FeIr3 [P4/mmm], biaxially strained by +1.2% in the (110) plane by PBEsol+DMFT -> Sommerfeld parameter γ 15.632 mJ/(mol K²)
Ba2NiAg3Si2 [P3m1], under 6 GPa by PBEsol+DMFT -> Sommerfeld parameter γ 8.544 mJ/(mol K²)
Pt5NiZn4 [P4/mmm] by PBEsol+DMFT -> Sommerfeld parameter γ 18.71 mJ/(mol K²)
Zr2TiAl3 [P63/mmc] by PBEsol+DMFT -> Sommerfeld parameter γ 18.894 mJ/(mol K²)
HfV3Mg2C2 [P3m1] by PBEsol+DMFT -> Sommerfeld parameter γ 24.392 mJ/(mol K²)
HfTaV2C4 [Cmmm] by PBEsol+DMFT -> Sommerfeld parameter γ 12.520 mJ/(mol K²)
Rh4Ni5 [I4/mmm] by PBEsol+DMFT -> Sommerfeld parameter γ 74.826 mJ/(mol K²)
Y3CoAl3Sn2 [P-62m] by PBEsol+DMFT -> Sommerfeld parameter γ 7.749 mJ/(mol K²)
cubic LaTiO3 [Pm-3m], under 16 GPa by PBEsol+DMFT -> Sommerfeld parameter γ 5.620 mJ/(mol K²)
Pt3Ni2Au [P4/mmm] by PBEsol+DMFT -> Sommerfeld parameter γ 40.020 mJ/(mol K²)
Ir2RhAl8, (001)-cut slab, ≈11-Å-thick layer, indices in the ordered crystal's lattice basis by PBEsol+DMFT -> Sommerfeld parameter γ 8.21 mJ/(mol K²)
FeMg5Cd [Ama2] by PBEsol+DMFT (remark: not the ground state) -> Sommerfeld parameter γ 23.653 mJ/(mol K²)
CaCuO2 [P4/mmm] by PBEsol+DMFT -> Sommerfeld parameter γ 3.820 mJ/(mol K²)
Ti2Cu3 [P4/nmm] by PBEsol+DMFT -> Sommerfeld parameter γ 12.410 mJ/(mol K²)
La4Co2Zn2Cd [P2/m] by PBEsol+DMFT -> Sommerfeld parameter γ 18.468 mJ/(mol K²)
HfRh4In2Si [P4/mmm] by PBEsol+DMFT -> Sommerfeld parameter γ 8.672 mJ/(mol K²)
AgFeS2 [P63/mmc] by PBEsol+DMFT -> Sommerfeld parameter γ 41.88 mJ/(mol K²)
Nb2SeS [Pmm2] by PBEsol+DMFT -> Sommerfeld parameter γ 6.548 mJ/(mol K²)
cubic BaMoO3 by PBEsol+DMFT -> Sommerfeld parameter γ 8.360 mJ/(mol K²)
Ir3Co4Ag [Cm] by PBEsol+DMFT -> Sommerfeld parameter γ 90.40 mJ/(mol K²)
MoPt2 [Immm], -3% uniaxial strain along [010], other dimensions held by PBEsol+DMFT -> Sommerfeld parameter γ 4.560 mJ/(mol K²)
CoNi2Sn4 [C2/m], (110) surface plane, d_slab = 7.6 Å by PBEsol+DMFT -> Sommerfeld parameter γ 18.536 mJ/(mol K²)
Y2PdSn [Amm2] by PBEsol+DMFT -> Sommerfeld parameter γ 5.628 mJ/(mol K²)
FeCo4Mn [P6/mmm] by PBEsol+DMFT -> Sommerfeld parameter γ 82.86 mJ/(mol K²)